Mg2HgCdS4 (I-42m) | r2SCAN meta-GGA | S_vib(50 K): 42.4 J/(mol K) | S_vib(100 K): 96.8 J/(mol K) | S_vib(200 K): 191.2 J/(mol K) | S_vib(298 K): 260.0 J/(mol K) | S_vib(600 K): 392.0 J/(mol K) | S_vib(1000 K): 492.8 J/(mol K)
Ti4CoBi2 (I4/mcm) | r2SCAN meta-GGA | isochoric molar heat capacity at 50 K: 55.3 J/(mol K) | isochoric molar heat capacity at 100 K: 114.8 J/(mol K) | isochoric molar heat capacity at 200 K: 154.7 J/(mol K) | isochoric molar heat capacity at 298 K: 165.2 J/(mol K) | isochoric molar heat capacity at 600 K: 172.2 J/(mol K) | isochoric molar heat capacity at 1000 K: 173.6 J/(mol K)
Ba7In4Ge9 (Fmm2) | r2SCAN meta-GGA | energy above the convex hull: 57 meV per atom | atomization energy per atom: 3.53 eV/atom | DOS(EF): 0.50 per eV per atom | band value of the electronic specific heat coefficient: 23.6 mJ/(mol K²) | crystal density: 5.51 g/cm3
Ca2Zn17 (R-3m) | r2SCAN meta-GGA | energy above the convex hull: 14 meV per atom | atomization energy per atom: 1.74 eV/atom | DOS(EF): 0.31 per eV per atom | band value of the electronic specific heat coefficient: 14.1 mJ/(mol K²) | crystal density: 6.59 g/cm3
Pd12ZnSb3 (P4/mmm) | r2SCAN meta-GGA | energy above the convex hull: 32 meV per atom | atomization energy per atom: 4.03 eV/atom | DOS(EF): 0.28 per eV per atom | band value of the electronic specific heat coefficient: 10.6 mJ/(mol K²) | crystal density: 11.2 g/cm3 | formation enthalpy with spin-orbit coupling: -0.377 eV/atom
LiCuO2 (C2/m) | r2SCAN meta-GGA | isochoric molar heat capacity at 50 K: 7.6 J/(mol K) | isochoric molar heat capacity at 100 K: 26.8 J/(mol K) | isochoric molar heat capacity at 200 K: 58.0 J/(mol K) | isochoric molar heat capacity at 298 K: 75.2 J/(mol K) | isochoric molar heat capacity at 600 K: 92.0 J/(mol K) | isochoric molar heat capacity at 1000 K: 96.8 J/(mol K)
La4SbAs2Se (P2/m) | r2SCAN+rVV10 | energy above the convex hull: 16 meV per atom | atomization energy per atom: 5.46 eV/atom | DOS(EF): 0.28 per eV per atom | band value of the electronic specific heat coefficient: 5.36 mJ/(mol K²) | crystal density: 6.18 g/cm3 | formation enthalpy with spin-orbit coupling: -1.894 eV/atom
CrMnAs2 (Pnnm) | r2SCAN meta-GGA | energy above the convex hull: 0.0 meV per atom | atomization energy per atom: 3.55 eV/atom | DOS(EF): 0.34 per eV per atom | band value of the electronic specific heat coefficient: 3.20 mJ/(mol K²) | crystal density: 6.22 g/cm3
A15 V3Au (Pm-3n), -0.75% biaxial strain in the (111) plane | PBEsol+DMFT | γ: 37.480 mJ/(mol K²)
chalcopyrite silver aluminium selenide (AgAlSe2) (I-42d) | r2SCAN meta-GGA | S_vib(50 K): 28.4 J/(mol K) | S_vib(100 K): 63.6 J/(mol K) | S_vib(200 K): 116.0 J/(mol K) | S_vib(298 K): 151.6 J/(mol K) | S_vib(600 K): 218.4 J/(mol K) | S_vib(1000 K): 268.8 J/(mol K)
MoTaS4 (P-6m2), -1.5% uniaxial strain along [0001] | PBEsol+DMFT | γ: 5.916 mJ/(mol K²)
Ru3Al2B2(100) (Cmmm), 6.0 Å slab | PBEsol+DMFT | γ: 8.519 mJ/(mol K²)
La3PTe2 (C2/c) | r2SCAN+rVV10 | energy above the convex hull: 26 meV per atom | atomization energy per atom: 5.41 eV/atom | DOS(EF): 0.48 per eV per atom | band value of the electronic specific heat coefficient: 6.78 mJ/(mol K²) | crystal density: 6.16 g/cm3 | formation enthalpy with spin-orbit coupling: -1.862 eV/atom
YSc4Al5 (P4/mmm) | r2SCAN meta-GGA | energy above the convex hull: 21 meV per atom | atomization energy per atom: 4.28 eV/atom | DOS(EF): 0.38 per eV per atom | band value of the electronic specific heat coefficient: 8.9 mJ/(mol K²) | crystal density: 3.36 g/cm3
NbVN2 (P3m1) | PBEsol+DMFT | γ: 7.488 mJ/(mol K²)
EuTl2 (P6_3/mmc) | r2SCAN meta-GGA | S_vib(50 K): 43.5 J/(mol K) | S_vib(100 K): 86.7 J/(mol K) | S_vib(200 K): 135.9 J/(mol K) | S_vib(298 K): 165.3 J/(mol K) | S_vib(600 K): 217.2 J/(mol K) | S_vib(1000 K): 255.6 J/(mol K)